Formula  Space group  Case  Method  Remark  Result  lab value
Hg0.3125Cd0.6875S0.75Se0.25/MgS0.625Te0.375 interface, strained to Zn0.1875Mg0.8125Se (001)  -  -  HSE06 + spin-orbit coupling  -  conduction-band offset (MgS0.625Te0.375 minus Hg0.3125Cd0.6875S0.75Se0.25) 1.830 eV; valence-band offset (Hg0.3125Cd0.6875S0.75Se0.25 minus MgS0.625Te0.375) -0.355 eV; calculated band gap Eg of Hg0.3125Cd0.6875S0.75Se0.25 1.251 eV; calculated band gap Eg of MgS0.625Te0.375 2.725 eV  -
Li3AgU2Te6  C2/m  -  r2SCAN+rVV10  -  separation of the two highest valence bands in the VBM spin channel 0.00 eV  -
rhombohedral lanthanum oxyfluoride  -  at 600 K  DFT-r2SCAN  -  3rd-order/2nd-order force ratio in percent for thermal displacements with classical statistics 22; % of heat-carrying phonon scattering from 4ph processes 8; tunnelling contribution as a percentage of thermal conductivity 10  -
δ-Ni2Al3  P-3m1  -  DFT-r2SCAN  -  mean force-constant self-term for Ni 165 N/m; mean force-constant self-term for Al 144 N/m  -
In9Ni4Y11  Cmmm, no. 65  -  DFT-r2SCAN  -  formation energy per atom -0.6 eV atom⁻¹  -
CaO10S3  P21/c, no. 14  mobile holes (h⁺)  HSE06 + spin-orbit coupling  The holes are so heavy that they may hop rather than move in bands, which the calculation assumes  absolute Seebeck coefficient S(T = 900 K) at doping level N = 1e+18 cm⁻³ 785 uV/K; absolute Seebeck coefficient S(T = 900 K) at doping level N = 1e+19 cm⁻³ 587 uV/K; absolute Seebeck coefficient S(T = 900 K) at doping level N = 1e+20 cm⁻³ 388 uV/K; absolute Seebeck coefficient S(T = 900 K) at doping level N = 1e+21 cm⁻³ 188 uV/K  -
gamma-AsNaSe2  Pc, no. 7  -  r2SCAN+rVV10  -  elastic stiffness C46 0.2 GPa  -
Au2Co3Mn2NNi  Fmm2, no. 42  -  r2SCAN+rVV10  -  net spin moment 1.4 μ_B/atom  -
MgHgTe2  P3m1  -  DFT-r2SCAN  -  wavenumber of the lowest-lying optical phonon at the Brillouin zone centre (negative if imaginary) 27.56 cm-1; average lattice thermal conductivity at room temperature 2.198 W/(m K); lattice thermal conductivity κ⊥ (normal to c) at room temperature 2.467 W/(m K); lattice contribution to the c-axis thermal conductivity at room temperature 1.660 W/(m K); average lattice thermal conductivity of the isotopically pure crystal at room temperature 2.217 W/(m K)  -
AlAuTe2  Pna21, no. 33  -  DFT-HSE06  -  calculated E_gap 1.3 eV  -
fluckite CaMn(HAsO4)2·2H2O  -  -  r2SCAN+U+rVV10  -  net spin moment 0.0 μ_B/atom  -
CsH2PO2 (cesium hypophosphite)  Pnma, no. 62  -  r2SCAN shifted to the HSE06 gap  -  direct absorption onset at α = 1 μm⁻¹ 6.95 eV; calculated absorption onset relative to the band gap 0.20 eV; direct absorption onset at α = 10 μm⁻¹ 7.35 eV; linear absorption coefficient (direct transitions, 589 nm) 0.00 per μm; ideal solar cell efficiency η (thickness L = 0.5 μm, direct absorption) 0.0 %  -
LiCdBO3  P-1  holes  HSE06 + spin-orbit coupling  -  maximum power factor per unit relaxation time (PF/τ) at room temperature 23 ×10¹⁰ W/(m K² s); maximum power factor per unit relaxation time (PF/τ) at 600 K 27 ×10¹⁰ W/(m K² s); maximum power factor per unit relaxation time (PF/τ) at 900 K 26 ×10¹⁰ W/(m K² s)  -
rutile tin dioxide  P42/mnm, no. 136  silicon atom occupying a tin lattice site  DFT-HSE06  shallow levels aren't counted  q_max (most positive stable charge) 1 e; lowest stable charge state 0 e  -
Ge3PdY2  Fmmm, no. 69  -  DFT-r2SCAN  -  volume-normalized absorption cross section of a small nanosphere in water (400–700 nm) 13 μm²/μm³; volume-normalized absorption cross section of a small nanosphere in water (700–1350 nm) 4.9 μm²/μm³  -
Si (silicon)  -  (111) surface, terminated by Si over Si, from the bulk band edges  DFT-r2SCAN  -  surface EA 4.3 eV  surface electron affinity 4.05 eV ((111) face)
IrLa6O12  R-3, no. 148  +1.6% uniaxial strain along [0001]  DFT-PBEsol  -  wavenumber of the lowest-lying optical phonon at the Brillouin zone centre (negative if imaginary) 84.23 cm-1  -
BaH2O14Se4V2  P21/c, no. 14  -  DFT-HSE06  -  maximum absolute site-projected moment within V spheres 0.72 μ_B; maximum absolute site-projected moment within O spheres 0.11 μ_B  -
Ba3O9Sc4  R-3, no. 148  +1.5% biaxial strain in the (11-20) plane  DFT-PBEsol  -  calculated E_gap 3.6 eV  -
C20H22Cl2N2O6PdS2  P-1  -  r2SCAN+rVV10  -  absolute value of eQV_zz/h at the sulfur nucleus 32.2 MHz; highest S NQR frequency 16.2 MHz; EFG tensor eigenvalue Vzz for Cl 18.2 ×10²¹ V/m²; quadrupole asymmetry parameter for chlorine 0.20; absolute value of eQV_zz/h at the chlorine nucleus 35.9 MHz; highest Cl NQR frequency 18.1 MHz  -
AsCd2Cl  Pmma, no. 51  -  r2SCAN+rVV10 shifted to the HSE06 gap  -  a-axis refractive index at 589 nm 2.63; RI at 589 nm (along b) 2.97; c-axis refractive index at 589 nm 2.71  -
Ag2MnSiS4  I-42m  -  DFT-r2SCAN  -  elastic stiffness C11 79.2 GPa; elastic stiffness C12 57.5 GPa; elastic stiffness C13 55.4 GPa; elastic stiffness C33 85.8 GPa; elastic stiffness C44 19.3 GPa; elastic stiffness C66 25.9 GPa  -
Nb2O4(SeO3)  Cc  no spin  r2SCAN+rVV10  -  ρ_calc 5.02 g/cm³; cohesive energy 5.85 eV atom⁻¹  -
Ra2LaNbO6  C2/m  -  DFT-HSE06  -  calculated smallest valence-to-conduction band separation at the same k-point 4.52 eV; calculated Eg^SOC 4.46 eV; calculated minimum direct band gap with spin-orbit coupling 4.52 eV  -
RbKPdS2  Imm2  -  r2SCAN+rVV10  -  Bader volume averaged over Rb sites 25.3 Å^3; Bader volume averaged over K sites 21.1 Å^3; Bader volume averaged over Pd sites 21.1 Å^3; Bader volume averaged over S sites 28.3 Å^3  -
L10 NiPt  P4/mmm, no. 123  -  DFT-r2SCAN  -  rms group velocity of electrons at the Fermi energy 5.01 10⁵ m/s; plasma energy along the a direction 7.36 eV; ħω_p,b 7.36 eV; c-axis plasma frequency 6.72 eV  -
LaMn2Si2C  P4/mmm  spins alternating (001) planes  DFT-PBEsol  -  net spin moment 0.0 μ_B/atom  -
InAl2  P-3m1  -3% biaxial strain in the (0001) plane, other dimensions held  DFT-r2SCAN  without LO-TO splitting  highest Γ-point phonon frequency 287 cm-1  -
Al7Ba2Ir2Sn  P2/m, no. 10  -  DFT-PBEsol  -  Debye temperature ΘD from the average sound velocity 296.1 K  -
CuMnNi4  P21/m, no. 11  -  DFT-r2SCAN  -  partial DOS of Mn 3d states at EF per eV and Mn atom 0.27; partial DOS of Ni 3d states at EF per eV and Ni atom 0.77; partial DOS of Cu 3d states at EF per eV and Cu atom 0.18  -
CoErSn  Pnma, no. 62  -  DFT-r2SCAN  4f moments left out  net spin moment 0.0 μ_B/atom  -
AgF3 (silver trifluoride)  P6322, no. 182  -  WC  -  wavenumber of the lowest-lying optical phonon at the Brillouin zone centre (negative if imaginary) 105.8 cm-1  -